{"formula": "CsGdTeSe", "sg": "No. 186", "xc": "r²SCAN+rVV10", "energy above the convex hull [meV per atom]": 13, "cohesive energy Ec [eV per atom]": 4.39, "crystal density [g cm⁻³]": 5.76, "formation energy E_f calculated with spin–orbit coupling (SOC) [eV per atom]": -1.815}
{"formula": "CoRu3", "sg": "P-6m2", "xc": "r²SCAN", "atomic volume [Å3/atom]": 12.9}